Calculated properties

Rb2Pd2TlBi [Pm] was studied in PBEsol, where its volume equals 32 Å³ per atom.
WNi4 [I4/m] was studied in r²SCAN, from the Fermi surface, where its mean plasma frequency equals 3.26 eV.